First-principles data

Compound & Symmetry & System & Method & Remark & γ$_{surf}$ [J m-2] \\
\hline
orthorhombic Sr$_3$Ag$_4$In$_4$(121) surface & Immm & terminated by In over Ag & DFT (r2SCAN) & - & 0.64 \\
rhombohedral ErMg$_3$Ni$_8$(10$\bar{1}$7) surface & R3m & no spin & DFT (r2SCAN) & - & 1.89 \\
HfTi5In6 & Immm & (001) surface, 19.0 Å film & DFT-PBEsol & - & 1.40 \\
tetragonal Ti$_2$PtSi$_2$(100) surface & P4/mbm & 15.4 Å film & r²SCAN+SOC & doubtful: it includes the strain energy of another functional's geometry & 2.11 \\
orthorhombic tin(II) oxide carbodiimide(100) surface & Pccn & terminated by a half layer of N over a half layer of C, Sn, a half layer of N and O & DFT (r2SCAN) & - & 0.39 \\
orthorhombic CaMgB$_{14}$(110) surface & Imma & terminated by a half layer of Mg over 2 B & DFT (r2SCAN) & - & 2.92 \\
orthorhombic YHf$_2$Re$_6$(021) surface & Cmcm & - & DFT (r2SCAN) & - & 2.89 \\
monoclinic rhenium oxytetrafluoride(100) surface & C2/c & terminated by a half layer of F over F, 2 F, Re, OF, Re and OF & r²SCAN+rVV10 & - & 0.14 \\
orthorhombic CuSbSe(301) surface & Pnma & - & r²SCAN+rVV10 & - & 0.47 \\
Ca3ZnO & Imma & (100) surface & DFT (r2SCAN) & - & 0.72 \\
CaGd2BeO5 & Pna21 & (011) surface & DFT (r2SCAN) & - & 1.42 \\
monoclinic LiBTeO$_5$(110) surface & Cc & - & DFT (r2SCAN) & - & 0.55 \\
Ba2Ag3Se2S2 & I4/mmm & (100) surface, 7.1 Å film & BEEF-vdW & doubtful: it includes the strain energy of another functional's geometry & 0.43 \\
tetragonal LuZrHgIn$_5$(111) surface & P4/mmm & - & DFT (r2SCAN) & - & 0.79 \\
rhombohedral gallium(II) sulfide(11$\bar{2}$0) surface & R3m & - & r²SCAN+rVV10 & - & 0.97 \\
orthorhombic hafnia(110) surface & Pbcn & - & DFT (r2SCAN) & - & 1.56 \\